MgCrP2O7 (space group P-1)
functional: r²SCAN+U
E<sub>hull</sub>: 11 meV atom⁻¹
ρ<sub>calc</sub>: 3.42 g/cm3

ScCrTeO6 (space group P-31c)
functional: r²SCAN+U
E<sub>hull</sub>: 21 meV atom⁻¹
ρ<sub>calc</sub>: 5.28 g/cm3
energy of formation including the spin-orbit interaction: -2.321 eV/atom

BaAs<sub>2</sub>Se<sub>4</sub> (space group No. 9)
functional: r²SCAN+rVV10
E<sub>hull</sub>: 76 meV atom⁻¹
cohesive energy of the solid: 3.49 eV/atom
ρ<sub>calc</sub>: 5.00 g/cm3

AmTe2O5Br (space group I4/mmm)
functional: r²SCAN+rVV10
E<sub>hull</sub>: 0.0 meV atom⁻¹
cohesive energy of the solid: 4.33 eV/atom
ρ<sub>calc</sub>: 8.10 g/cm3
energy of formation including the spin-orbit interaction: -1.732 eV/atom

C16H10N2O3 (space group P-1)
functional: r²SCAN+rVV10
E<sub>hull</sub>: 252 meV atom⁻¹
cohesive energy of the solid: 5.45 eV/atom
ρ<sub>calc</sub>: 1.55 g/cm3

NaCsSiH<sub>6</sub> (space group No. 149)
functional: r2SCAN
E<sub>hull</sub>: 51 meV atom⁻¹
cohesive energy of the solid: 2.43 eV/atom
ρ<sub>calc</sub>: 2.18 g/cm3

RbNaV<sub>2</sub>O<sub>6</sub> (rubidium sodium vanadium oxide) (space group No. 15)
functional: r2SCAN
E<sub>hull</sub>: 0.0 meV atom⁻¹
cohesive energy of the solid: 5.35 eV/atom
ρ<sub>calc</sub>: 3.26 g/cm3

K<sub>2</sub>CdPu<sub>3</sub>O<sub>12</sub> (potassium cadmium plutonium oxide) (space group No. 2)
functional: r²SCAN+U
E<sub>hull</sub>: 84 meV atom⁻¹
ρ<sub>calc</sub>: 6.14 g/cm3